Computed values

[PET-OMAD-S+D3(BJ) (machine-learned potential)] CdZn₄S₃Te₂ (Imm2, No. 44): unit-cell volume = 456.2 Å³, number of formula units Z = 2